Simulation summary

| formula | symmetry | method | result |
|---|---|---|---|
| monoclinic gallium titanium oxide Ga4TiO8 | C2/m | SevenNet-0 (machine-learned potential) | cell volume V 302.3 Å³; number of atoms in the cell 26 |
| FeCr2S4 | C2/m | r2SCAN+rVV10 | cell volume V 187.4 Å³; number of formula units Z 2 |
| tetragonal Cd2AsI | I-42d | r2SCAN+rVV10 | cell volume V (16 atoms) 532.2 Å³; volume per atom 33.26 Å³ |
| Al3BP4 | Pmm2 | PET-OMAD-S (machine-learned potential) | cell volume V 143.6 Å³; number of formula units Z 1 |
| orthorhombic cobalt gallium oxide CoGa2O4 | Imma | r2SCAN+U | cell volume V (28 atoms) 287.3 Å³ |
| monoclinic HfZrSnGeO8 | Pm | PET-OMat-S (machine-learned potential) | cell volume V 144.5 Å³; number of formula units Z 1 |
| monoclinic nickel manganese selenide NiMn2Se3 | P2_1/m | r2SCAN+rVV10 | cell volume V 231.6 Å³; number of formula units Z 2; volume per atom 19.30 Å³ |
| rhombohedral Mg-Ga compound MgGa | R-3m | PET-OMat-S (machine-learned potential) | cell volume V (hexagonal axes) 117.4 Å³; number of atoms in the cell 6 |
| hexagonal hafnium zirconium nitride Hf5ZrN6 | P-6m2 | PBE | cell volume V (Z = 1) 141.1 Å³; volume per atom 11.76 Å³ |
| BaAsBS4 | C2/m | PET-MAD-S 1.6+D3(BJ) (machine-learned potential) | cell volume V 698.3 Å³; number of formula units Z 4 |
| rhombohedral CaSrBiAsO6 | R3 | r2SCAN | cell volume V (hexagonal axes, 30 atoms) 398.5 Å³ |
| trigonal InAl2NP2 | P3m1 | PET-OMat-S (machine-learned potential) | cell volume V 114.5 Å³; number of atoms in the cell 6 |
| ZnO | F-43m | PBE+D3(BJ) | cell volume V (8 atoms) 97.01 Å³ |
| YbPt2 | Fd-3m | r2SCAN | cell volume V 441.8 Å³; number of atoms in the cell 24 |
| sphalerite-type CdTe | - | WC | cell volume V 271.1 Å³; number of atoms in the cell 8 |
| Heusler ScCu2In | - | r2SCAN | cell volume V (Z = 4) 257.4 Å³ |
| trigonal cadmium mercury selenide Cd2HgSe3 | P3m1 | Stillinger-Weber (force field) | cell volume V 167.0 Å³; number of formula units Z 1 |
| cubic perovskite BaZrO3 | - | r2SCAN | cell volume V 74.35 Å³; number of formula units Z 1; volume per atom 14.87 Å³ |
| hexagonal ruthenium boride RuB | P6_3/mmc | r2SCAN | cell volume V (Z = 2) 40.63 Å³; volume per atom 10.16 Å³ |
| rhombohedral Ge2MnTe4 | R-3m | rev-vdW-DF2 | cell volume V (hexagonal axes) 567.2 Å³; number of atoms in the cell 21; volume per atom 27.01 Å³ |
| tetragonal Ba-Sr-Al compound BaSrAl | I4mm | r2SCAN | cell volume V (Z = 2) 253.7 Å³; volume per atom 42.28 Å³ |
| Hf2MoPd | Cmmm | vdW-DF3-opt2 | cell volume V (Z = 2) 143.3 Å³ |
| orthorhombic potassium silver niobium oxide K2AgNbO4 | Amm2 | r2SCAN | cell volume V (128 atoms) 2102 Å³ |
| tetragonal Cs2PaIBr5 | I4mm | r2SCAN+rVV10 | cell volume V 704.5 Å³; number of formula units Z 2; volume per atom 39.14 Å³ |